Calculated properties

Q: What does r2SCAN give for Au<sub>3</sub>WTi<sub>4</sub> in P4/mmm?
A: The reflectivity for light of wavelength 450 nm is 48 %, the reflectivity for light of wavelength 550 nm is 55 %, the reflectivity for light of wavelength 633 nm is 55 % and the reflectivity for light of wavelength 650 nm is 54 %.

Q: What does HSE06 give for PbCdSnS3 in P3m1?
A: The calculated band gap E<sub>g</sub> is 0.85 eV.

Task: estimate the r2SCAN result for a Ga-for-Al substitution (Ga<sub>Al</sub>) (next to 9 Al and 3 Cu) in Al<sub>4</sub>CuCo in P3m1 (substitution level 1/16).
Answer: energy of substitution 0.21 eV

Task: estimate the MS-B86bl result for a Sn-for-Zr substitution (Sn<sub>Zr</sub>) (next to 2 C and 4 N) in ZrHfCN in P4mm (substitution level 1/12) (remark: doubtful: it includes the strain energy of another functional's geometry).
Answer: energy of substitution 5.91 eV

Q: What does r2SCAN give for LaPd2Sn in P63/mmc?
A: The free-carrier plasma energy without interband screening is 4.99 eV, the smallest principal value of unscreened ħω_p is 4.05 eV, the lowest plasmon energy is 11.44 eV, the localised surface plasmon Q factor (−ε<sub>1</sub>/ε<sub>2</sub>) for 633 nm light is 0.08, the solar absorptance of an opaque sample is 44 % and the visible light transmission (VLT) through a 10 nm film is 48 %.

Task: estimate the r2SCAN result for Fe<sub>3</sub>Sc in contact with a-ZrO<sub>2</sub> (remark: a learned potential made the glass; this method failed a lab check: effective work function on HfO₂).
Answer: effective work function 3.653 eV

Task: estimate the DD-RSH-CAM result for a Zr-for-Lu substitution (Zr<sub>Lu</sub>) in ScLu<sub>3</sub>O<sub>6</sub> in R-3.
Answer: charge-state transition level (+1/0) referenced to the VBM 6.59 eV, donor ionization energy (+1/0) 0.72 eV, acceptor ionization energy (0/−1) 6.61 eV, charge-state transition level (0/−1) under the CBM 0.71 eV, charge-state transition level (−1/−2) referenced to the VBM 7.07 eV and charge-state transition level (−1/−2) under the CBM 0.25 eV

Task: estimate the r2SCAN result for La2Rh3AgGe4 in P-4m2.
Answer: imaginary part of the dielectric constant due to interband transitions at 0.5 eV 91, imaginary part of the dielectric constant due to interband transitions at 0.75 eV 61, imaginary part of the dielectric constant due to interband transitions at 1 eV 33, imaginary part of the dielectric constant due to interband transitions at 1.25 eV 23, imaginary part of the dielectric constant due to interband transitions at 1.5 eV 14 and imaginary part of the dielectric constant due to interband transitions at 2 eV 10

Task: estimate the r2SCAN result for Nb<sub>3</sub>Ta in Fm-3m.
Answer: modulus of elasticity in shear 39.4 GPa, E-modulus 110 GPa, Poisson's ratio ν 0.40, calculated density 10.6 g cm⁻³, bulk modulus (K) 182 GPa and universal anisotropy 0.58

Q: What does SevenNet-0 (machine-learned potential) give for AlZn<sub>3</sub>Ni<sub>4</sub> in I4/mmm (external pressure of 2.5 GPa)?
A: The lowest q = 0 optical phonon frequency ν<sub>opt</sub> (minus sign if imaginary) is 116.3 cm⁻¹.

Task: estimate the r2SCAN result for Sc3MnGa2 in Cmmm.
Answer: bulk resistivity times mean free path along the axis where the product is largest 15.4 ×10⁻¹⁶ Ω m² and charge-current spin polarization P<sub>j</sub> 34 %

Q: What does HSE06+BSE give for RbN<sub>3</sub> in P4/mmm (at the lattice parameters of CsN<sub>3</sub>)?
A: The binding energy E<sub>bind</sub> of the lowest momentum-direct exciton is 3.089 eV and the optical gap (lowest bright exciton) is 3.937 eV.

Task: estimate the r2SCAN result for Ga<sub>4</sub>Cu<sub>3</sub>Sc<sub>2</sub> in Cmce.
Answer: absorption cross section per unit volume of a small sphere in water from 400 to 700 nm 19 μm²/μm³ and absorption cross section per unit volume of a small sphere in water from 700 to 1350 nm 4.6 μm²/μm³

Task: estimate the r2SCAN result for TcMn4OsZn2C in Pmmm.
Answer: formation enthalpy -0.03 eV/atom

Q: What does SCAN+rVV10 give for the (101) surface of Cs2PoCl2Br4 in I4/mmm (12.5 Å film)?
A: The surface electron affinity is 3.57 eV.

Task: estimate the PBEsol result for ScKSe<sub>2</sub> in P-3m1.
Answer: static ε<sub>r</sub> 15.5